Calculated properties

Q: What does r²SCAN0 give for YAH (yttrium monoaluminate)?
A: The computed bandgap energy is 6.61 eV.

Task: estimate the r2SCAN result for magnesium metasilicate (space group P-1).
Answer: magnetization M 0.00 Bohr magnetons per atom

Q: What does r2SCAN give for Sc3Ag2Sn4 (space group C2/m)?
A: The N(E_F) is 0.43 per eV per atom.

Q: What does r²SCAN with HSE06 band edges give for V_O in Nb13CuO33 (space group C2/m) (4i, frac. coords. 0.2 0 0.53, growth conditions minimizing the defect's E_form) (remark: further charges may be stable; By its imaginary polar vibration the perfect crystal would distort at 0 K, and these numbers are for the undistorted form)?
A: The formation energy at the VBM for charge state 0 is 2.75 eV.